Calculations on In on Hf's site next to Mg on Hf's site in monoclinic HfO2 (space group P21/c) with HSE06 yield a metastable charge-state transition level (1-/2-) referenced to the VBM of 2.17 eV, a metastable charge-state transition level (1-/2-) under the CBM of 3.52 eV, a metastable charge-state transition level (2-/3-) referenced to the VBM of 1.32 eV and a metastable charge-state transition level (2-/3-) under the CBM of 4.36 eV.